Calculated properties

BaGeSb2 (I-42d) by HSE06+D3 -> theoretical band gap 0.00 eV
orthorhombic Au<sub>3</sub>Ga<sub>2</sub> (Pnma, No. 62) by DFT-r2SCAN -> electrons per atom (filled shells, Au 5d) 9.6, band centre from the Fermi level (filled shells, Au 5d) -5.05 eV, electrons per atom (filled shells, Ga 4s) 1.4, band centre from the Fermi level (filled shells, Ga 4s) -6.64 eV, electrons per atom (filled shells, Ga 4p) 2.2, band centre from the Fermi level (filled shells, Ga 4p) -4.08 eV
FrIF2 (R-3m) by DFT-r2SCAN -> field gradient Vzz (Fr) 25.2 ×10²¹ V/m², field gradient's asymmetry (Fr) 0.00, field gradient Vzz (I) 203 ×10²¹ V/m², field gradient's asymmetry (I) 0.00, quadrupole coupling size (I) 3385 MHz, highest NQR line (I) 1015 MHz
layered lithium niobite, -1% biaxial strain in the (10-10) plane by DFT-PBEsol -> theoretical band gap 1.57 eV
tetragonal Ac<sub>4</sub>CdMg<sub>3</sub> (P4/mmm, No. 123) by DFT-r2SCAN -> resistivity times mean free path along worst axis 25.6 ×10⁻¹⁶ Ω m²
tetragonal CGa<sub>2</sub>Ru<sub>2</sub>Y (P4/mmm, No. 123) by DFT-HSE06 -> density of states within about 0.2 eV of the Fermi level 0.361 states/eV per atom, shear modulus (Hill average) 103.9 GPa, Young's modulus (Hill average) 260.6 GPa, elastic constant C11 384.8 GPa, elastic constant C12 133.1 GPa, elastic constant C13 86.35 GPa
trigonal AuHf<sub>3</sub>Sb<sub>2</sub>Zr<sub>3</sub> (P31m, No. 157), lead at the antimony position, 1 in 6 by MS0 (remark: doubtful: it includes the strain energy of another functional's geometry) -> substitution energy 1.18 eV
perovskite strontium germanate, p-type transport by HSE06 + SOC -> highest power factor over relaxation time (300 K) 30 ×10¹⁰ W/(m K² s), highest power factor over relaxation time (600 K) 65 ×10¹⁰ W/(m K² s), highest power factor over relaxation time (900 K) 89 ×10¹⁰ W/(m K² s)
cubic AlCu<sub>7</sub> (Fm-3m, No. 225) by DFT-r2SCAN -> strongest Raman line efficiency 0 ×10⁻⁹ per cm per sr, total Raman efficiency 0 ×10⁻⁹ per cm per sr
MgNiRh2 (I-4m2) by DFT-r2SCAN -> states at the Fermi level per eV per atom of its element (Ni 3d) 0.99, states at the Fermi level per eV per atom of its element (Rh 4d) 1.17
cubic CaMg (Pm-3m, No. 221) by DFT-r2SCAN -> wavelength (dip in reflectance) 410 nm, reflectance (dip in reflectance) 55 %
beta-gallium(II) sulfide, nitrogen at the sulfur position by r²SCAN+rVV10 with HSE06 band edges -> transition level above valence band (0/-1) 0.58 eV, transition level below conduction band (0/-1) 1.82 eV